{"formula": "ordered InTe0.75Se0.25", "sg": "P2/c, #13", "xc": "Boltzmann equation in r2SCAN+rVV10", "mean relative phonon linewidth at 300 K (BTE, r2SCAN) [%]": 4.60}
{"formula": "Pt3S8Ta2", "sg": "Pbam, #55", "case": "300 K", "xc": "r²SCAN", "frequency below which phonons contribute 50% of κ_L in 100 nm grains [cm⁻¹]": 72, "frequency below which phonons contribute 90% of κ_L in 100 nm grains [cm⁻¹]": 146}
{"formula": "Heusler Pd2ZrAl", "sg": "Fm-3m", "xc": "r²SCAN", "shortest Pd–Al bond length [Å]": 2.78, "shortest Pd–Zr bond length [Å]": 2.78}
{"formula": "Ag2GeMgSe4", "sg": "I-4, #82", "xc": "r2SCAN+rVV10", "absolute value of eQV_zz/h at the germanium nucleus [MHz]": 0.377, "maximum germanium nuclear quadrupole resonance (NQR) frequency [MHz]": 0.063, "EFG tensor eigenvalue V_zz for Se [×10²¹ V/m²]": 31.0, "Se quadrupolar asymmetry parameter η_Q": 0.07}
{"formula": "Au2Mn", "sg": "I4/mmm, #139", "case": "using the TiAu2 cell parameters", "xc": "PBEsol+DMFT", "computed band gap E_g [eV]": 0.00}
{"formula": "S2Sn", "sg": "Fd-3m, #227", "case": "Cr_Sn defect", "xc": "the study of a defect (r2SCAN, against HSE06's band edges)", "mid-gap defect formation energy in the most favourable chemical-potential limit [eV]": 0.60}
{"formula": "BaPdTe", "sg": "I41md, #109", "case": "free carriers (electrons)", "xc": "HSE06 + SOC", "maximum PF/τ at 300 K [×10¹⁰ W/(m K² s)]": 28, "maximum PF/τ at 600 K [×10¹⁰ W/(m K² s)]": 63, "maximum PF/τ at 900 K [×10¹⁰ W/(m K² s)]": 85}
{"formula": "BaF8Y2", "sg": "C2/m, #12", "case": "hole-type charge carriers", "xc": "HSE06 + SOC", "remark": "The holes are so heavy that they may hop rather than move in bands, which the calculation assumes", "maximum PF/τ at 300 K [×10¹⁰ W/(m K² s)]": 5.4, "maximum PF/τ at 600 K [×10¹⁰ W/(m K² s)]": 4.8, "maximum PF/τ at 900 K [×10¹⁰ W/(m K² s)]": 5.6}
{"formula": "Ca4N12P6S", "sg": "I-43m, #217", "case": "600 K", "xc": "r²SCAN", "frequency below which phonons contribute 50% of κ_L in 100 nm grains [cm⁻¹]": 175, "frequency below which phonons contribute 90% of κ_L in 100 nm grains [cm⁻¹]": 614}
{"formula": "a-Al2SiO5", "case": "electrons trapped by the film itself, site-averaged", "xc": "HSE", "remark": "this method missed its lab check; a learned potential made the glass; HSE06 spreads holes too much in silica; only 2 of 6 sites gave a value", "unrelaxed charge transition level from E_VBM, -1 → -2 in the -1 geometry [eV]": 6.82, "vertical charge transition level below the CBM, charge -1 to -2 [eV]": -1.19}
{"formula": "Ag3AsS4", "sg": "I-42m, #121", "case": "Bi_S defect, 1 in every 32 substituted", "xc": "DFT-LDA", "remark": "doubtful: it includes the strain energy of another functional's geometry", "ΔE_sub [eV]": 1.39}
{"formula": "interface between crystalline Ni3Nb and a-Al2O3", "xc": "r2SCAN with HSE06 band edges", "remark": "a learned potential made the glass; doubtful", "Φ_Bp [eV]": 4.094}